{"formula": "Au2KPSe4", "sg": "No. 23", "xc": "r2SCAN", "unit cell volume (Z = 2) [Å³]": 455.5, "volume per atom [Å³]": 28.47}
{"formula": "GaAu", "sg": "No. 62", "xc": "r2SCAN", "unit cell volume [Å³]": 141.8, "number of atoms in the cell": 8}